When IrPtBi<sub>2</sub>O<sub>8</sub> (space group P2/m) is calculated with r²SCAN, the hull distance is 124 meV per atom, the cohesive energy is 4.21 eV atom⁻¹, the density of states at the Fermi level is 0.17 per eV per atom, the unrenormalized Sommerfeld coefficient γ<sub>0</sub> is 4.7 mJ/(mol K²), the theoretical density is 9.75 g/cm³ and the DFT+SOC formation energy is -0.801 eV atom⁻¹.

When PtK<sub>6</sub>F<sub>12</sub> (space group R-3) is calculated with r²SCAN, the hull distance is 64 meV per atom, the cohesive energy is 3.45 eV atom⁻¹, the density of states at the Fermi level is 0.67 per eV per atom, the unrenormalized Sommerfeld coefficient γ<sub>0</sub> is 30.0 mJ/(mol K²), the theoretical density is 3.03 g/cm³ and the DFT+SOC formation energy is -2.336 eV atom⁻¹.